Calculated properties

Q: What does GGA-PBEsol give for ScAgSi2 (space group P4/nmm, #129)?
A: The unit cell volume is 131.0 Å³ and the number of formula units Z is 2.

Task: estimate the LDA result for TiAsPS6 (space group R3).
Answer: volume of the conventional unit cell (hexagonal axes, 27 atoms) 578.3 Å³

Q: What does GGA-PBEsol give for NaLiZnO2 (space group P3m1, #156)?
A: The cell volume V is 54.00 Å³, the number of atoms in the cell is 5 and the volume per atom is 10.80 Å³.

Q: What does HSE06 give for ordered ZrMoAl0.75Ga0.25 (space group Amm2, #38)?
A: The unit cell volume (24 atoms) is 430.1 Å³.

Task: estimate the r²SCAN result for NbV2O3 (space group P4/mmm).
Answer: unit-cell volume 66.06 Å³ and number of atoms in the cell 6

Task: estimate the GGA-PBEsol result for LaPtIn3 (space group Fmm2, #42).
Answer: unit-cell volume 480.9 Å³, number of atoms in the cell 20 and volume per atom 24.04 Å³

Q: What does r²SCAN give for BaAu2H (space group P-6m2, #187)?
A: The cell volume V is 177.5 Å³, the number of atoms in the cell is 8 and the volume per atom is 22.19 Å³.

Task: estimate the r²SCAN result for Hf6PtCd (space group F4132, #210).
Answer: unit cell volume 1306 Å³ and number of formula units Z 8

Task: estimate the r2SCAN+rVV10 result for zinc silicon phosphide (ZnSiP2) (space group P-4m2, #115).
Answer: cell volume 74.88 Å³ and number of atoms in the cell 4

Q: What does GGA-PBEsol give for Mg2Rh3In (space group Cmmm, #65)?
A: The cell volume is 182.1 Å³ and the number of atoms in the cell is 12.

Task: estimate the r²SCAN result for Nb2Al3 (space group C2/m).
Answer: unit-cell volume (10 atoms) 165.3 Å³ and volume per atom 16.53 Å³

Task: estimate the GGA-PBEsol result for TiTaRuCo5 (space group Pmm2).
Answer: cell volume V 93.89 Å³ and number of atoms in the cell 8